At the r2SCAN+rVV10 level, Sr₂EuSbBr₃ in P4/mmm, tetragonal shows a nearest neighbours (Eu–Sb) of 3.17 Å and a nearest neighbours (Sr–Br) of 3.17 Å.
At the HSE06 + SOC level, the junction between Si and Ge₀.₆₈₇₅Si₀.₃₁₂₅ on a (001) Si₀.₆₈₇₅Ge₀.₃₁₂₅ substrate shows an electron barrier from the first layer into the second of 0.441 eV, a hole barrier from the first layer into the second of -0.557 eV, a calculated first layer's gap of 0.918 eV and a calculated second layer's gap of 0.802 eV.
At the r2SCAN level, SrCuMgGaSe4 in I-4 shows a magnetic moment of 0.0 μB per atom.
At the r2SCAN level, Sc₂NiPt₃Ga₂ in P3m1, trigonal shows an interband ε2 (0.5 eV) of 80, an interband ε2 (0.75 eV) of 45, an interband ε2 (1 eV) of 25, an interband ε2 (1.25 eV) of 19, an interband ε2 (1.5 eV) of 19 and an interband ε2 (2 eV) of 15.
According to r2SCAN, ScZr₂N₂ in Immm, orthorhombic has a shear modulus of 98 GPa and a Young's modulus of 246 GPa.
At the LDA level, TaW₂Mo(110) surface in F4̄3m, cubic (11.2 Å thin film) shows a density of states within about 0.2 eV of the Fermi level of 0.701 states/eV per atom.
According to r2SCAN, Rb₄CeO₄ in P1̄, triclinic has a distance to the next valence band of 0.00 eV.
At the r2SCAN level, YPdAgAu in F4̄3m, cubic shows a plasma frequency of 6.01 eV, a rms Fermi velocity of 8.50 ×10⁵ m/s and a resistivity times mean free path of 11.7 ×10⁻¹⁶ Ω m².
According to HSE06, LiCdInSe₃ in Cm, monoclinic (ε_biax = +1.2% in the (001) plane) has a calculated band gap of 2.0 eV.
At the r2SCAN level, BaSr₅Ca₆ in C2/m, monoclinic shows a volume of 51 Å³ per atom.
According to r2SCAN+U, SrLaCoO4 in I4mm has a shear modulus of 92.8 GPa, a Young's modulus of 234 GPa, a Poisson ratio of 0.26, a density of 6.53 g/cm³, a hydrostatic bulk modulus of 162 GPa and a universal anisotropy index of 0.18.
According to r2SCAN+rVV10, Er₂TeS₂ in Immm, orthorhombic has a lattice thermal conductivity in its best direction at 300 K by the Boltzmann equation in r2SCAN of 5.12 W/(m K).
At the r2SCAN+U level, the (010) surface of TiVO4 in P21/c (ending in 2 O over TiV, from the bulk band edges) shows a surface ionization energy of 6.8 eV.
According to r2SCAN, Sr₇Ir₄O₁₅ in P2₁, monoclinic has an electron density of states mass of 2.1 m_e, an effective density of conduction states at 300 K of 7.8e+19 per cm³, a distance to the next conduction band of 0.19 eV, a hole mass of 8.6 m_e, a hole density of states mass of 10 m_e and an effective density of valence states at 300 K of 8.3e+20 per cm³.
At the r2SCAN+rVV10 shifted to the HSE06 gap level, In₂GeSe in I4̄2d, tetragonal shows a refractive index at long wavelengths of 3.52, an electronic permittivity of 12.4, a refractive index at 589 nm of 4.42, a birefringence at long wavelengths of 0.109, a birefringence at 589 nm of 0.182 and an onset of direct absorption at 1 per μm of 0.56 eV.
At the r2SCAN level, a self-localized hole in paracelsian-type SrGa₂Si₂O₈ shows a trapping energy of 0.92 eV, a level above valence band of 2.24 eV and a distortion energy of 1.32 eV.